Q: What does PET-OMat-S (machine-learned potential) give for TiMoC$_2$ (R$\bar{3}$m)?
A: The conventional cell volume (hexagonal axes) is 123.0 Å³, the number of formula units Z is 3 and the volume per atom is 10.25 Å³.

Q: What does r²SCAN+rVV10 give for MnTaS$_4$ (Pmn2$_1$)?
A: The conventional cell volume is 459.6 Å³ and the number of formula units Z is 4.

Task: estimate the LDA result for ordered Sn$_{0.4}$Ge$_{0.6}$ (Imma).
Answer: conventional cell volume (20 atoms) 523.6 Å³ and volume per atom 26.18 Å³

Task: estimate the SevenNet-0 (machine-learned potential) result for Ag$_8$TeF$_6$ (R$\bar{3}$).
Answer: conventional cell volume (hexagonal axes, Z = 3) 732.3 Å³

Task: estimate the SevenNet-0+D3(BJ) (machine-learned potential) result for MgSnO$_2$ (I4mm).
Answer: conventional cell volume (Z = 2) 136.7 Å³ and volume per atom 17.08 Å³

Task: estimate the LAK result for monticellite (CaMgSiO$_4$) (Pnma).
Answer: conventional cell volume (Z = 4) 341.6 Å³ and volume per atom 12.20 Å³

Task: estimate the r2SCAN result for SrPdAu (C2/m).
Answer: conventional cell volume (Z = 4) 281.0 Å³ and volume per atom 23.42 Å³

Q: What does PBE give for Hf$_2$WMoN$_4$ (C2/m)?
A: The conventional cell volume is 174.4 Å³ and the number of formula units Z is 2.